Calculated properties

HSE06 gives IrRhCa2Sb2 (space group Ibam) a max abs(m) in Rh atomic spheres of 0.33 μB.
r²SCAN+rVV10 gives C10H14Cd2Cl4CuN4O8 (space group P-1) a NV (300 K) of 8.4e+20 cm^-3, a ΔE to next VB (same spin) of 0.95 eV and a ΔE to VB top of opposite spin of 0.38 eV.
r2SCAN gives Co2NbTi5Zr2 (space group P4/mbm) a lightness in the CIE L*a*b* color space of 81, an a* value of 0.00, a b* value of 2 and a CIELAB chroma C* of 2.
r2SCAN predicts that AlCo5Sc6 (space group Immm) has a volume of 16.4 Å3/atom.